Computed values

At the r2SCAN+rVV10 with HSE06 band edges level, hexagonal InGaO3(10-10) on hexagonal tungsten diselenide (0001), fit 2 shows a valence band offset ΔEv (positive if lower in WSe2) of -1.73 eV and a conduction band offset ΔEc (positive if lower in WSe2) of 0.147 eV.
According to r2SCAN+rVV10 with HSE06 band edges, I222 Ag2BaSnSe4(001) on P42/mnm MgSb2O6(001) has a valence band offset ΔEv (positive if lower in MgSb2O6) of 3.10 eV and a conduction band offset ΔEc (positive if lower in MgSb2O6) of 0.71 eV.